Simulation summary

compound & space group & functional & remark & result \\
\hline
amorphous Sn65In24Zn11 oxide & - & r²SCAN+rVV10 & a learned potential made the glass & high-frequency dielectric constant ε∞ 4.36; zero-frequency dielectric constant 16.5 \\
hexagonal CuInY & P-62m & r2SCAN & - & reflectance dip wavelength 430 nm; reflectivity at the dip 43 % \\
orthorhombic rubidium orthophosphate & Pnma & r2SCAN & - & highest polar longitudinal optical phonon frequency 1053 cm⁻¹ \\
cubic Al4La3Pd4 & I-43m & r2SCAN & - & size of the Pd NMR quadrupolar coupling CQ 108 MHz; highest Pd NQR frequency 32.3 MHz; principal component of the electric field gradient at the aluminum site -0.18 ×10²¹ V/m²; electric field gradient asymmetry η at the aluminum nucleus 0.00; size of the Al NMR quadrupolar coupling CQ 0.628 MHz; highest Al NQR frequency 0.188 MHz \\